DFT results

Calculations on HfBaSeS2 (space group P4/mmm, #123) with HSE06 yield a calculated bandgap energy of 1.26 eV.

With r²SCAN+rVV10, we obtain for Zn(0001) on a NiF2(110) substrate (remark: this method failed a lab check: work of separation) a work of separation W_sep of 0.58 J m⁻².

With isotropic Eliashberg theory in r²SCAN, we obtain for In4SeS4 (space group I4/m, #87) an isotropic Eliashberg Tc (r2SCAN) of 1.0 K.

Calculations on NiTi2Si2 (space group P4/mbm, #127) with SevenNet-0 (machine-learned potential) yield an elastic tensor component C44 of 91.58 GPa, a Poisson's ratio (Hill) of 0.326, a vL (polycrystal) of 7.409 km s⁻¹, a polycrystalline shear wave velocity of 3.762 km s⁻¹ and a θD from the mean sound velocity of 523.5 K.

Calculations on neutral V_Ge (site 2 of 3) in Ni3CuY2Ge4 (space group P-4m2, #115) (30-atom cell, from the pure elements) with r²SCAN+rVV10 yield a ΔEf of 1.84 eV.

With r²SCAN, we obtain for ZnRu4Y5 (space group P4/mmm, #123) (remark: metallic, and in good metals electrons carry most of the heat) a Pugh's ratio B/G of 2.30, a speed of longitudinal sound waves of 4.57 km s⁻¹, a vt of 2.40 km s⁻¹, a Debye sound velocity vD of 2.68 km s⁻¹, a TD of 293 K and a κL,min of 0.70 W m⁻¹ K⁻¹.

With r²SCAN+rVV10 shifted to the HSE06 gap, we obtain for Ga2MgTe2Se2 (space group P1, #1) a calculated absorption onset relative to the band gap of 0.11 eV, a photon energy at which the direct absorption coefficient reaches 10 μm⁻¹ of 2.95 eV, an optical absorption coefficient for vertical transitions at a wavelength of 589 nm of 0.00 per μm and a η_max of an ideal 0.5 μm thick solar cell (direct transitions only) of 10.6 %.

With AMSET without the carriers' screening of phonons (r²SCAN's bands fitted to HSE06's, with spin-orbit coupling), we obtain for wurtzite-stannite MgCu2SiS4 an AMSET-calculated hole mobility μh at 900 K of 4 cm²/Vs, a maximum p-type power factor at 900 K from AMSET of 8.8 μW/(cm K²), an AMSET-predicted Seebeck coefficient α at nh = 10¹⁹ cm⁻³ and T = 900 K of 525 uV/K, a peak p-type ZT at 900 K with an assumed lattice thermal conductivity of 0.56, a hole mobility μh at 900 K along the second-highest-mobility axis (AMSET) of 3 cm²/Vs and an intrinsic hole–polar-phonon scattering rate at 900 K of 261.0 per ps.

Calculations on LaAtBr2 (space group P21/m) with HSE06 yield a calculated bandgap energy of 3.45 eV.

With r²SCAN, we obtain for Sn6AgPd (space group R-3, #148) a density of 7.681 g/cm3, a mean NN distance of 2.700 angstrom, a unit cell dimension a of 6.630 angstrom, a unit cell dimension c of 15.79 angstrom and an average nearest-neighbor distance at the 6-coordinate Pd site of 2.679 angstrom.

With r²SCAN with spin–orbit coupling, we obtain for ZnIr2B2 (space group I4/mmm, #139) (remark: The undoped crystal's own electrons and holes change the coefficient by 10 μV/K or more up to 10²¹ per cm³ at 300 K, up to 10²¹ at 600 K and up to 10²¹ at 900 K, and the second set's often at heavier doping and lower temperature too. Those values hang on the overlap, and on giving electrons and holes the same relaxation time. r2SCAN can close a real gap. HSE06 gives these bands no gap) an undoped electrical conductivity over relaxation time at 300 K of 120 ×10¹⁸ per Ω m s, an undoped electrical conductivity over relaxation time at 600 K of 130 ×10¹⁸ per Ω m s and an undoped electrical conductivity over relaxation time at 900 K of 150 ×10¹⁸ per Ω m s.

Calculations on Cd_Hg in Hg2CrCs2Br4 (space group I4/mmm, #139) (1 in 8) with HSE06 yield a calculated widest band gap in the vicinity of the Fermi level of 1.982 eV, a calculated E_gap (HOMO-LUMO) of 1.982 eV, a cell spin magnetic moment of 16 μ_B and a largest on-site spin moment of 3.676 μ_B.

Calculations on LiK2BP2O8 (space group P21/c, #14) with r²SCAN yield a compression modulus of 55 GPa.

Calculations on Ga4CuPt3Ba2 (space group P-4m2, #115) with r²SCAN yield a Ba 5d contribution to N(EF) in states per eV per Ba atom of 0.51, a Pt 5d contribution to N(EF) in states per eV per Pt atom of 0.28, a Cu 3d contribution to N(EF) in states per eV per Cu atom of 0.11, a Ga 4s contribution to N(EF) in states per eV per Ga atom of 0.069 and a Ga 4p contribution to N(EF) in states per eV per Ga atom of 0.60.

With r²SCAN+rVV10 with HSE06 band edges, we obtain for the LiGa(111)/B(10-11) interface (remark: this method failed a lab check: a barrier's change between two metals on one substrate) an electron Schottky barrier of 1.62 eV and a hole Schottky barrier of 0.43 eV.

With PET-OMat-S (machine-learned potential), we obtain for Sc2HfLa6 (space group Immm, #71) a heat of formation of 0.12 eV/atom.